When ordered IrAsTe<sub>0.75</sub>Se<sub>0.25</sub> (R3) is calculated with HSE06, the calculated minimum direct band gap is 2.168 eV and the directionally averaged hole effective mass (harmonic mean) is 0.311 m₀.
We ran HSE06 on CSe2 (Pa-3) (at 1 GPa) and found that its calculated minimum direct band gap is 3.088 eV and its directionally averaged hole effective mass (harmonic mean) is 0.924 m₀.